formula & space group & functional & cell volume [Å³] & number of atoms in the cell \\
\hline
GeBi₃SbS₇ & P3m1 & rVV10 & 306.2 & 12 \\